Simulation summary

CrPSiO (Pmc2_1, no. 26) | vdW-DF2 (remark: not the ground state) | total magnetic moment per atom: 1.01 μB per atom
BeZnF4 (I4_1/amd, no. 141) | PBE0 | total magnetic moment per atom: 0.00 μB per atom
AlCo7 (Im-3m, no. 229) | r2SCAN | total magnetic moment per atom: 1.61 μB per atom
Y5ZrIn6 (C2/m) | r2SCAN | total magnetic moment per atom: 0.00 μB per atom
NiMg4Cu4O9 (Cm, no. 8) | HSE06 | total magnetic moment per atom: 0.00 μB per atom
CrCaF6 (Fm-3m, no. 225) | r²SCAN+U | total magnetic moment per atom: 0.25 μB per atom
defect chalcopyrite Ga2CoS4 | r2SCAN | total magnetic moment per atom: 0.00 μB per atom
ZnCuLaAs2 (P3m1, no. 156) | r2SCAN | total magnetic moment per atom: 0.00 μB per atom
Al3Mn5 (Im-3m, no. 229) | r²SCAN+rVV10 | total magnetic moment per atom: 2.05 μB per atom
Au6Pd2V (C2/m, no. 12) | r2SCAN | total magnetic moment per atom: 0.00 μB per atom
GaNi2O4 (Fd-3m, no. 227) | r²SCAN+U | total magnetic moment per atom: 0.43 μB per atom
NbGaO3 (P-1, no. 2) | r2SCAN (remark: the magnetic order is undecided) | total magnetic moment per atom: 0.00 μB per atom
Ca2PbCuF8 (P-1) | r²SCAN+U | total magnetic moment per atom: 0.08 μB per atom
HfMgO3 (R3c, no. 161) | r²SCAN+rVV10 | total magnetic moment per atom: 0.00 μB per atom
Ti7ScO12 (Pca2_1, no. 29) | r2SCAN | total magnetic moment per atom: 0.25 μB per atom
PdMn4Sc5 (P4/mmm, no. 123) | BEEF-vdW | total magnetic moment per atom: 1.08 μB per atom
double perovskite RuLa2LiO6 | PBEsol | total magnetic moment per atom: 0.00 μB per atom
Ca2NiO3F (P4/nmm) | HSE06 | total magnetic moment per atom: 0.14 μB per atom
ZnPt6Fe5 (C2/m, no. 12) | r2SCAN | total magnetic moment per atom: 1.51 μB per atom
Sn16Zn15PtSb32 (P-4, no. 81) | HSEsol | total magnetic moment per atom: 0.00 μB per atom
Ga4Cr2Sc (I4/mmm, no. 139) | HSEsol | total magnetic moment per atom: 0.82 μB per atom
Pd3MnTe8 (C2/m, no. 12) | r²SCAN+rVV10 (remark: the magnetic order is undecided) | total magnetic moment per atom: 0.00 μB per atom
Ti3SiC2 (P63/mmc) | r2SCAN | total magnetic moment per atom: 0.00 μB per atom
MnCdSi (P4/nmm, no. 129), lattice fixed to that of MgMnSi | OFR2 | total magnetic moment per atom: 0.67 μB per atom